At the MACE-MPA-0 (machine-learned potential) level, gamma-CsPbI3 in Pnma (+0.5% biaxial strain in the (001) plane) shows a lowest optical phonon at the zone centre (negative if imaginary) of 14.81 cm⁻¹. At the DFT-r2SCAN level, orthorhombic lanthanum copper tin sulfide La2CuSnS5 in Cmc2_1, #36 shows a states at Fermi level with spin-orbit coupling of 0.29 per eV per atom. According to r2SCAN+rVV10, orthorhombic (O2)ZrF5 in Cmmm, #65 has a mean electron effective mass of 3.20 electron masses. At the DFT-r2SCAN level, the (100) facet of tetragonal Sc2ZrIn intermetallic in I4/mmm, #139 (film 8.8 angstroms in thickness) shows a density of states within about 0.2 eV of the Fermi level of 1.682 states/eV per atom.